First-principles data

At the phonons alone in r²SCAN, at 300 K level, GaHf4N3 (P63/mmc) shows an electron λ_mfp (300 K, r2SCAN) of 6.9 nm.